First-principles data

rigid-ion Morse (force field) predicts that Mg2SnGeO6 [R3] has a unit-cell volume (hexagonal axes) of 319.8 Å³, a number of atoms in the cell of 30 and a volume per atom of 10.66 Å³.

r²SCAN predicts that Na3CoC3O3 [P-62m] has a cell volume (Z = 1) of 152.1 Å³.

HISS predicts that Cs2PdTeSe [Pmc21] has a unit cell volume of 352.7 Å³ and a number of atoms in the cell of 10.

r²SCAN gives ZnMnSe2 [P-4m2] a volume of the conventional unit cell (Z = 1) of 95.24 Å³.

r²SCAN gives Ti4Cr2InSn [P-4m2] a cell volume of 139.5 Å³ and a number of atoms in the cell of 8.

PET-MAD-S 1.6 (machine-learned potential) predicts that Ga6N3As2Sb [Cm] has a unit cell volume of 412.9 Å³ and a number of formula units Z of 2.

r2SCAN+SOC predicts that Ti5Ru [P4/mmm] has a volume of the conventional unit cell of 97.99 Å³, a number of atoms in the cell of 6 and a volume per atom of 16.33 Å³.

r²SCAN predicts that HfSi3 [Cmcm] has a unit cell volume (32 atoms) of 554.9 Å³ and a volume per atom of 17.34 Å³.

r2SCAN+rVV10 gives SrCaRhSi [R3m] a volume of the unit cell (hexagonal axes, Z = 3) of 351.0 Å³.

r²SCAN predicts that CdInAsS [R3m] has a cell volume V (hexagonal axes) of 324.4 Å³, a number of atoms in the cell of 12 and a volume per atom of 27.03 Å³.

r2SCAN+D4 gives H2S [Pbcm] a cell volume (Z = 8) of 345.8 Å³.

HSE predicts that V3WCo2Ge3 [Amm2] has a unit cell volume (Z = 2) of 237.2 Å³.

r²SCAN predicts that ScHfPt4Si2 [Amm2] has a unit cell volume of 254.0 Å³ and a number of atoms in the cell of 16.

GGA-PBEsol gives Sc3Hf [Immm] a volume of the unit cell (8 atoms) of 180.6 Å³.

PET-OMAD-S+D3(BJ) (machine-learned potential) gives Ga2Al2PSb3 [P1] a unit cell volume of 204.0 Å³, a number of formula units Z of 1 and a volume per atom of 25.50 Å³.

PW91 gives orthorhombic ZnGeN2 [Pna21] a cell volume (16 atoms) of 187.8 Å³.

GGA-PBEsol gives TaGeSi [Fdd2] a volume of the conventional unit cell of 364.7 Å³, a number of atoms in the cell of 24 and a volume per atom of 15.19 Å³.

GGA-PBEsol gives GaIn5P3Sb3 [Pmm2] a cell volume of 345.1 Å³ and a number of formula units Z of 1.

r²SCAN gives ZrCu5Al7H [Cm] a unit-cell volume of 372.4 Å³ and a number of formula units Z of 2.

r2SCAN+rVV10 gives cesium hexafluorosilicate (Cs2SiF6) [Fm-3m] a unit cell volume (36 atoms) of 674.6 Å³ and a volume per atom of 18.74 Å³.

GGA-PBEsol predicts that Hf3TiO8 [Amm2] has a volume of the conventional unit cell of 253.0 Å³ and a number of atoms in the cell of 24.

r²SCAN predicts that AcCuNb2O7 [P2/m] has a unit-cell volume of 162.2 Å³ and a number of atoms in the cell of 11.

r²SCAN gives ZrCoP [Pnma] a volume of the conventional unit cell of 165.5 Å³, a number of formula units Z of 4 and a volume per atom of 13.79 Å³.

PET-OMat-S (machine-learned potential) predicts that Ru9Al [P-6m2] has a volume of the unit cell (Z = 1) of 138.0 Å³.